DFT results

1. MgTi(BO3)2 (space group R-3): r2SCAN+U, quasi-harmonic to first order, at constant pressure, with the electrons' part, if any C_p(300 K) from r2SCAN+U 155 J/(mol K)
2. MnSb4O12 (space group P1): r2SCAN+U, quasi-harmonic to first order, at constant pressure, with the electrons' part, if any C_p(300 K) from r2SCAN+U 308 J/(mol K)
3. MnSc2O4 (space group Fd-3m): r2SCAN+U, quasi-harmonic to first order, at constant pressure, with the electrons' part, if any C_p(300 K) from r2SCAN+U 137.2 J/(mol K)
4. Mn2TiO6 (space group P4_2/mnm): r2SCAN+U, quasi-harmonic to first order, at constant pressure, with the electrons' part, if any C_p(300 K) from r2SCAN+U 161.1 J/(mol K)
5. AlTi(BO3)2 (space group P2/c): r2SCAN+U, quasi-harmonic to first order, at constant pressure, with the electrons' part, if any C_p(300 K) from r2SCAN+U 149 J/(mol K)
6. Mo2Si2O7 (space group P-31m): r2SCAN+U, quasi-harmonic to first order, at constant pressure, with the electrons' part, if any C_p(300 K) from r2SCAN+U 182 J/(mol K)
7. barium cuprate (BaCuO2) (space group P4_2/mmc): r2SCAN+U, quasi-harmonic to first order, at constant pressure, with the electrons' part, if any C_p(300 K) from r2SCAN+U 88.8 J/(mol K)
8. 1T-Li2NiO2: r2SCAN+U, quasi-harmonic to first order, at constant pressure, with the electrons' part, if any C_p(300 K) from r2SCAN+U 93.0 J/(mol K)
9. Y2Mo2O7 (space group I4_1/a): r2SCAN+U, quasi-harmonic to first order, at constant pressure, with the electrons' part, if any C_p(300 K) from r2SCAN+U 219 J/(mol K)
10. cupric chromite (CuCr2O4) (space group I4_1/amd): r2SCAN+U, quasi-harmonic to first order, at constant pressure, with the electrons' part, if any C_p(300 K) from r2SCAN+U 130.9 J/(mol K); vs experiment: heat capacity 148.08 J/(mol K) (298 K)
11. Li7V2O6F3 (space group C2/m): r2SCAN+U, quasi-harmonic to first order, at constant pressure, with the electrons' part, if any C_p(300 K) from r2SCAN+U 360 J/(mol K)
12. Mo2O3 (space group R-3c): r2SCAN+U, quasi-harmonic to first order, at constant pressure, with the electrons' part, if any C_p(300 K) from r2SCAN+U 96.0 J/(mol K)
13. Bi2CuO4 (space group P4/ncc): r2SCAN+U, quasi-harmonic to first order, at constant pressure, with the electrons' part, if any C_p(300 K) from r2SCAN+U 145.6 J/(mol K)
14. spinel manganous ferrite (MnFe2O4) (space group Fd-3m): r2SCAN+U+rVV10, quasi-harmonic to first order, at constant pressure, with the electrons' part, if any C_p(300 K) from r2SCAN+U 137.9 J/(mol K); vs experiment: heat capacity 149.22 J/(mol K) (298 K)
15. MgAl2TiO6 (space group R3): r2SCAN+U, quasi-harmonic to first order, at constant pressure, with the electrons' part, if any C_p(300 K) from r2SCAN+U 174 J/(mol K)